{"compound": "orthorhombic EuAtCl", "space_group": "Pnma", "method": "hybrid DFT (HSE06)", "calculated Eg [eV]": 3.19}
{"compound": "hexagonal TiSiC2", "space_group": "P63mc", "system": "at p = 5 GPa", "method": "TASK", "calculated Eg [eV]": 1.41}